DFT results

Calculations on electron carriers in antiperovskite Sr₃SbN with r²SCAN + spin-orbit coupling (remark: The undoped crystal's own electrons and holes change the coefficient by 10 μV/K or more up to 10¹⁸ per cm³ at 600 K and up to 10¹⁹ at 900 K, and the second set's often at heavier doping and lower temperature too. Those values hang on the gap, and on giving electrons and holes the same relaxation time. r2SCAN usually makes a gap too narrow. HSE06 gives these bands a gap of 0.86 eV) yield a Seebeck coefficient at 300 K (doping 1e+18 per cm³) of -401 μV/K, a Seebeck coefficient at 300 K (doping 1e+19 per cm³) of -212 μV/K and a Seebeck coefficient at 300 K (doping 1e+20 per cm³) of -73 μV/K.
Calculations on electron carriers in BaLa₂PdO₅ (P4/mbm, No. 127) with HSE06 + spin-orbit coupling yield a Seebeck coefficient at 300 K (doping 1e+18 per cm³) of -783 μV/K, a Seebeck coefficient at 300 K (doping 1e+19 per cm³) of -585 μV/K, a Seebeck coefficient at 300 K (doping 1e+20 per cm³) of -386 μV/K and a Seebeck coefficient at 300 K (doping 1e+21 per cm³) of -187 μV/K.
Calculations on FeCo₆Pt (C2/m, No. 12) with DFT (r2SCAN) yield an elastic constant (C44) of 129 GPa, an elastic constant (C55) of 62.0 GPa, an elastic constant (C66) of 126 GPa, an elastic constant (C15) of -42.5 GPa, an elastic constant (C25) of 1.6 GPa and an elastic constant (C35) of 31.4 GPa.
Calculations on ScPt₂Si (Cmcm, No. 63) with DFT (r2SCAN) yield a shear modulus of 78.0 GPa, a Young's modulus of 206 GPa, a Poisson ratio of 0.32, a density of 12.1 g/cm³, a hydrostatic bulk modulus of 187 GPa and a universal anisotropy index of 0.92.
With PET-MAD-S 1.6 (machine-learned potential), we obtain for W4Mo3 (I4/mmm) (+2% uniaxial strain along [110]) an energy relative to the unstrained cell of 5.249 meV/atom and a uniaxial stress, positive in tension of 5.366 GPa.
With hybrid DFT (HSE06), we obtain for H at an interstitial site in Mg₄Nb₂O₉ (P3̄c1, No. 165) a transition level above valence band (+1/-1) of 3.90 eV and a transition level below conduction band (+1/-1) of 1.37 eV.
With DFT (r2SCAN), we obtain for Ni₃As₂Se₂ (C2/m, No. 12) a unscreened plasma energy of free electrons of 4.29 eV, a least unscreened plasma energy over polarisations of 3.26 eV, a lowest plasmon of 20.53 eV, a plasmonic quality −ε1/ε2 at 633 nm of 0.37, a sunlight absorbed by an opaque piece of 36 % and a daylight through a 10 nm film of 24 %.
With r²SCAN+rVV10, we obtain for La₂ScZrSb₄ (P2/m, No. 10) a states at Fermi level with spin-orbit coupling of 0.32 per eV per atom.
Calculations on Zr-site Mg in monoclinic ZrO₂ with PBE0 yield a transition level above valence band (0/-2) of 1.74 eV.
With DFT (r2SCAN), we obtain for Er₈CoGa₃ (P6₃mc, No. 186) a states at the Fermi level per eV per atom of its element (Er 5d) of 0.049, a states at the Fermi level per eV per atom of its element (Co 3d) of 0.038, a states at the Fermi level per eV per atom of its element (Ga 4s) of 0.002 and a states at the Fermi level per eV per atom of its element (Ga 4p) of 0.024.
With DFT (r2SCAN), we obtain for PuGa3 (P63/mmc) an electrons per atom (filled shells, Ga 4p) of 1.8 and a band centre from the Fermi level (filled shells, Ga 4p) of -3.11 eV.
With DFT (r2SCAN), we obtain for Ta₂VMn₃ (P6₃/mmc, No. 194) a resistivity times mean free path along worst axis of 31.7 ×10⁻¹⁶ Ω m².
Calculations on Au₂PbSb (P4/mmm, No. 123) with hybrid DFT (HSE06) yield a calculated band gap of 0.00 eV.
With DFT-PBEsol, we obtain for Ga2AsSb (P3m1) a lowest optical phonon at the zone centre (negative if imaginary) of 36.34 cm⁻¹.
With hybrid DFT (HSE06), we obtain for HfSc₂Au (P4/mmm, No. 123) a bulk modulus of 91 GPa.
With r²SCAN+U, we obtain for CoSnO₃ (R3c, No. 161) a spontaneous polarisation of 67.7 μC/cm² and a switching barrier upper bound of 86.6 meV/atom.
Calculations on In₂AlGaSe₆ (R3m, No. 160) (SL with (m, n) = (2, 2)) with DFT (LDA) (remark: doubtful: it includes the strain energy of another functional's geometry) yield an energy of formation of -0.60 eV per atom.
With r²SCAN+U+rVV10, we obtain for NaTl₃Mn₂Cl₈ (P3̄m1, No. 164) a Neel temperature of 0.90 K, a mean field temperature of 2.6 K, a Curie Weiss temperature of -7.3 K and a magnon bandwidth of 0.45 meV.
Calculations on BaIn(BF4)F2 (P1) with DFT (r2SCAN) (remark: signs depend on the cell's orientation) yield a Pockels coefficient (r53) of 0.34 pm/V, a Pockels coefficient (r51) of 0.31 pm/V, a Pockels coefficient (r52) of 0.22 pm/V, a Pockels coefficient (r41) of 0.16 pm/V, a Pockels coefficient (r63) of 0.16 pm/V and a Pockels coefficient (r43) of -0.10 pm/V.
Calculations on FePt₆Cu₅ (Immm, No. 71) with DFT (r2SCAN) yield an elastic constant (C44) of 100 GPa, an elastic constant (C55) of 106 GPa and an elastic constant (C66) of 100 GPa.
Calculations on Sr2PoBr2 (P-3m1) with hybrid DFT (HSE06) yield a calculated band gap of 3.29 eV.
With hybrid DFT (HSE06), we obtain for La₂Ti₂O₇(010) (Cmc2₁, No. 36) (top layer O, then LaO, from the bulk band edges) a surface electron affinity of 3.03 eV.
With r²SCAN+rVV10, we obtain for Ba2Sc2Si2O (I4/mmm) a bulk modulus of 45 GPa.
Calculations on AgZn₂InTe₄ (I4̄2m, No. 121) (T = 300 K) with r²SCAN+rVV10 yield a cubic forces at classical thermal displacements percent of harmonic of 22, a four phonon percent of heat carrying phonons scattering of 24 and a tunnelling percent of conductivity of 2.
Calculations on AgIn3As2S2 (P-4m2) (at 300 K) with r²SCAN+rVV10 yield a median free path (heat carriers) of 11 nm, a median speed (heat carriers) of 1.5 km/s and a median lifetime (heat carriers) of 8.4 ps.
With SevenNet-l3i5 (machine-learned potential), we obtain for Ba₂PdGa (R3m, No. 160) an elastic constant C11 of 27.07 GPa, an elastic constant C12 of 13.56 GPa, an elastic constant C13 of 0.12 GPa, an elastic constant C33 of 0.11 GPa and an elastic constant C44 of 0.00 GPa.
With r²SCAN+rVV10 with HSE06 band edges, we obtain for the Hg self-interstitial in Ag₂HgI₄ (P4̄2m, No. 111) (in equilibrium with the host's decomposition products) (remark: further charges may be stable) a formation energy with Fermi level in mid gap of 1.06 eV.
With DFT (r2SCAN), we obtain for SrCu2SiS4 (I-42m) an electron density of states mass of 0.57 m_e, an effective density of conduction states at 300 K of 1.1e+19 per cm³, a distance to the next conduction band of 1.04 eV, a hole mass of 0.82 m_e, a hole density of states mass of 1.0 m_e and an effective density of valence states at 300 K of 2.5e+19 per cm³.
Calculations on SrCu3Sn4O12 (Im-3) with HSE06 (on a learned potential's structures, which DFT didn't relax again where its forces were small, with any size correction from that potential's own relaxations, and in HSE06's lattice) (remark: here with no correction for the supercell's size) yield a migration barrier for O by vacancies along the easiest path, by HSE06 of 0.95 eV.
Calculations on CsErCdTe3 (Cmcm) with r²SCAN+rVV10 yield a density of 6.01 g/cm³ and an energy above competing phases of -19 meV/atom. When it is measured, the density is 6.016 g/cm³ (orthorhombic, calculated from X-ray cell).
Calculations on holes in ZnH₂C₄O₄ (C2/c, No. 15) with HSE06 + spin-orbit coupling yield a highest power factor over relaxation time (300 K) of 11 ×10¹⁰ W/(m K² s), a highest power factor over relaxation time (600 K) of 14 ×10¹⁰ W/(m K² s) and a highest power factor over relaxation time (900 K) of 15 ×10¹⁰ W/(m K² s).
With SOGGA11, we obtain for a neutral vacant S site in PdPS (P2₁3, No. 198) (pure-element reservoirs, 24-atom supercell) (remark: doubtful: it includes the strain energy of another functional's geometry) a defect formation energy of 1.70 eV.